Simulation summary

DFT-HSE06 run on half-Heusler HfIrSb [F4̄3m] finished: theoretical direct band gap = 1.66 eV
DFT-r2SCAN run on rock-salt LiH finished: crystallographic density Dx = 0.82 g/cc, cohesive energy Ec = 2.42 eV/atom [experiment: density 0.78 g/cm³ (288 to 293 K), cohesive energy 467.56 kJ/mol (standard enthalpy of atomisation at 298 K)]